At the r2SCAN level, a single Ag ↔ Ga site swap in chalcopyrite silver gallium selenide (charge: 0) shows a defect formation energy E_form of a closely spaced antisite pair of 1.53 eV.
At the r²SCAN+rVV10 level, a single Bi ↔ Sr site swap in hexagonal Sr5Bi3 [P6_3/mcm, hexagonal] (charge: 0) shows a defect formation energy E_form of a closely spaced antisite pair of 5.46 eV.
According to r²SCAN+U, Cr and O on each other's sites in Cr2O3 [R-3c] (charge: 0) (remark: ends as another defect, in which an exchanged atom lies far from the site that it was given) has a defect formation energy E_form of a closely spaced antisite pair of 14.88 eV.